HSE06+SOC predicts that holes in triclinic Na3BiO(OH)4·2H2O [P-1] (remark: The holes are so heavy that they may hop rather than move in bands, which the calculation assumes) has a highest power factor over relaxation time (300 K) of 4.6 ×10¹⁰ W/(m K² s), a highest power factor over relaxation time (600 K) of 6.6 ×10¹⁰ W/(m K² s) and a highest power factor over relaxation time (900 K) of 8.1 ×10¹⁰ W/(m K² s). HSE06+SOC predicts that electrons in monoclinic RhBi2 [P2_1/c] has a highest power factor over relaxation time (300 K) of 13 ×10¹⁰ W/(m K² s), a highest power factor over relaxation time (600 K) of 39 ×10¹⁰ W/(m K² s) and a highest power factor over relaxation time (900 K) of 55 ×10¹⁰ W/(m K² s). HSE06+SOC gives electrons in β-lithium metagallate a highest power factor over relaxation time (300 K) of 2.7 ×10¹⁰ W/(m K² s), a highest power factor over relaxation time (600 K) of 7.5 ×10¹⁰ W/(m K² s) and a highest power factor over relaxation time (900 K) of 13 ×10¹⁰ W/(m K² s). HSE06+SOC gives holes in CuAu-ordered Ga2SbAs [P-4m2] a highest power factor over relaxation time (300 K) of 4.3 ×10¹⁰ W/(m K² s), a highest power factor over relaxation time (600 K) of 17 ×10¹⁰ W/(m K² s) and a highest power factor over relaxation time (900 K) of 37 ×10¹⁰ W/(m K² s). HSE06+SOC predicts that electrons in PdPtS2 [Pmmm] has a highest power factor over relaxation time (with a coefficient of at least 100 microvolt per K, 300 K) of 7.9 ×10¹⁰ W/(m K² s). r²SCAN+SOC gives holes in monoclinic TiSnF6 [C2/c] a highest power factor over relaxation time (300 K) of 13 ×10¹⁰ W/(m K² s). HSE06+SOC predicts that electrons in orthorhombic SrCuScTe2S [Cmcm] has a highest power factor over relaxation time (300 K) of 3.1 ×10¹⁰ W/(m K² s), a highest power factor over relaxation time (600 K) of 8.6 ×10¹⁰ W/(m K² s) and a highest power factor over relaxation time (900 K) of 16 ×10¹⁰ W/(m K² s). HSE06+SOC predicts that holes in orthorhombic Ca3In2As4 [Pnnm] has a highest power factor over relaxation time (with a coefficient of at least 100 microvolt per K, 600 K) of 7.1 ×10¹⁰ W/(m K² s) and a highest power factor over relaxation time (with a coefficient of at least 100 microvolt per K, 900 K) of 15 ×10¹⁰ W/(m K² s).